Calculated properties

| formula | space group | case | theory | remark | result |
|---|---|---|---|---|---|
| ZrTiN | Pmmn | - | revTPSS | - | mean atomic volume 14.3 Å^3/atom |
| SrSnN2 | I-42d, No. 122 | - | DFT-PBEsol | - | mean atomic volume 16.7 Å^3/atom |
| Ta2Pd8Ga | Immm, No. 71 | - | DFT (r2SCAN) | - | CIELAB lightness L* 80; CIE 1976 a* coordinate 1; yellowness (b*) -2; colour coordinate C* (CIELAB) 2 |
| P-3m1 CaCd2As2(10-11) on P-4m2 AlInP2(100) [zincblende (110)] | - | - | r²SCAN+rVV10 with HSE06 band edges | - | VBM of the film relative to the substrate 0.909 eV; CBM of the film relative to the substrate -0.372 eV |
| BC8 Si | - | - | rMS-RPBEl | - | calculated E_gap (HOMO-LUMO) 0.000 eV |
| La3Y7 | C2/m, No. 12 | - | DFT (r2SCAN) | metallic, and in good metals electrons carry most of the heat | bulk/shear modulus ratio 1.59; longitudinal sound velocity vL 3.45 km/s; transverse speed of sound 2.02 km/s; average speed of sound 2.24 km/s; Debye temperature (ΘD) 204 K; κ_min 0.39 W/(m K) |
| BaRh2Ga2 | I4/mmm, No. 139 | spin-restricted | DFT (r2SCAN) | - | theoretical density 7.73 g cm⁻³; cohesive energy (E_coh) 4.42 eV atom⁻¹; electronic density of states at the Fermi level N(EF) 0.29 per eV per atom |
| Fe3B2 | P4/mbm, No. 127 | - | revTPSS | - | theoretical density 7.40 g cm⁻³; electronic density of states at the Fermi level N(EF) 0.67 per eV per atom |
| Ga2BP2As | I-4m2, No. 119 | lattice parameters set to Al2BP2As values | PET-OMat-S (machine-learned potential) | - | GH 53.77 GPa; VRH Young's modulus 134.1 GPa; elastic stiffness coefficient c11 167.6 GPa; elastic stiffness coefficient c12 34.71 GPa; elastic stiffness coefficient c13 58.65 GPa; elastic stiffness coefficient c33 155.9 GPa |
| high-temperature clinoenstatite (MgSiO3) | C2/c | (110) surface, ending in O over Mg, from the bulk band edges | hybrid DFT (HSE06) | - | surface electron affinity (EA) 2.17 eV |
| BeHg3S2Te2 | R3m, No. 160 | - | DFT-PBEsol | - | elastic stiffness coefficient c44 12.81 GPa; isotropic Poisson ratio (VRH) 0.360; longitudinal acoustic velocity (polycrystalline average) 3.194 km/s; polycrystalline shear wave velocity 1.492 km/s; Debye temperature (elastic) 167.6 K |
| SrNi9P5 | P63/mmc | - | DFT (r2SCAN) | - | C11 272 GPa; C12 107 GPa; C13 138 GPa; C33 239 GPa; C44 73.4 GPa |